First-principles data

formula & symmetry & theory & cell volume V [Å³] & number of formula units Z & volume per atom [Å³] \\
\hline
HfZrSn$_2$O$_8$ & Pm, monoclinic & GGA-PBEsol & 139.4 & 1 & 11.62 \\